LaSnOS₂ [P4/nmm] by DFT (r2SCAN) → electrons per atom (filled shells, La 5d) 1.2, band centre from the Fermi level (filled shells, La 5d) -2.85 eV, electrons per atom (filled shells, La 4f) 0.2, band centre from the Fermi level (filled shells, La 4f) -1.96 eV, electrons per atom (filled shells, Sn 5s) 1.6, band centre from the Fermi level (filled shells, Sn 5s) -6.61 eV
LaCeGeI2 [P3m1] by r2SCAN+rVV10 → electrons per atom (filled shells, Ge 4s) 1.4, band centre from the valence band top (filled shells, Ge 4s) -7.23 eV, electrons per atom (filled shells, Ge 4p) 3.1, band centre from the valence band top (filled shells, Ge 4p) -0.93 eV, electrons per atom (filled shells, I 5p) 5.2, band centre from the valence band top (filled shells, I 5p) -3.47 eV
TiNb [P2₁/m] by DFT (r2SCAN) → electrons per atom (filled shells, Ti 3d) 2.8, band centre from the Fermi level (filled shells, Ti 3d) -1.17 eV, electrons per atom (filled shells, Nb 4d) 4.5, band centre from the Fermi level (filled shells, Nb 4d) -1.55 eV
Ge2VSe4 [R-3m] by r2SCAN+rVV10 → electrons per atom (filled shells, Ge 4s) 1.8, band centre from the Fermi level (filled shells, Ge 4s) -7.09 eV, electrons per atom (filled shells, Ge 4p) 2.1, electrons per atom (filled shells, V 3d) 3.7, band centre from the Fermi level (filled shells, V 3d) -1.70 eV, electrons per atom (filled shells, Se 4p) 4.4